Calculated properties

Q: What does DFT (PBEsol) give for Fe4Ir [I4/m]?
A: The volume of the unit cell is 117.8 Å³ and the number of atoms in the cell is 10.

Q: What does DFT (PBE) give for YGa₃Al₂N₆ [Cm]?
A: The unit cell volume (Z = 2) is 296.1 Å³.

Q: What does DFT (PBEsol) give for Hf3TiNi4Si4 [P-43m]?
A: The cell volume (12 atoms) is 182.6 Å³.

Task: estimate the DFT (r2SCAN) result for La₁₂Ni₅Ga [Immm].
Answer: volume of the unit cell (Z = 2) 1022 Å³

Q: What does DFT (PBEsol) give for La₃PbO [Pm3̄m]?
A: The cell volume V (5 atoms) is 125.9 Å³.

Q: What does DFT (r2SCAN) give for Ba₃Cu₂HgO₆ [P4/mmm]?
A: The unit cell volume (12 atoms) is 206.0 Å³.

Q: What does SCAN give for Li₂BiAsO₆ [R3]?
A: The unit cell volume (hexagonal axes, Z = 3) is 324.1 Å³.

Task: estimate the MACE-MPA-0 (machine-learned potential) result for zinc pyroarsenate [C2/m].
Answer: unit cell volume (22 atoms) 276.1 Å³

Task: estimate the DFT (r2SCAN) result for CuCo₄S₄ [P4̄2m].
Answer: volume of the conventional unit cell 145.2 Å³ and number of formula units Z 1

Task: estimate the DFT (r2SCAN) result for NdIn₃(BO₃)₄ [R32].
Answer: conventional cell volume (hexagonal axes, Z = 3) 686.4 Å³ and volume per atom 11.44 Å³

Task: estimate the DFT (LDA) result for MgCd3S2Te2 [Amm2].
Answer: unit cell volume 453.7 Å³, number of atoms in the cell 16 and volume per atom 28.36 Å³

Q: What does r2SCAN+rVV10 give for RbNaIn₂Br₄ [P2/m]?
A: The unit cell volume is 275.5 Å³, the number of formula units Z is 1 and the volume per atom is 34.44 Å³.